Simulation summary

Compound  Symmetry  Theory  Remark  Result
La6FeTe2  P-62m  r2SCAN  -  site-averaged Fe spin moment ms in atom-centred spheres 2.54 μB
Ti2FeCu  Fm-3m  r2SCAN  -  site-averaged Fe spin moment ms in atom-centred spheres 1.75 μB
Sc4Co2Ru  R-3m  r2SCAN  With all its spins parallel, the crystal lies 3.9 meV per spin above this order in r2SCAN, which is far less than in the model. So its spins don't follow the model, and none of these values can be relied on  site-averaged Co spin moment ms in atom-centred spheres 0.71 μB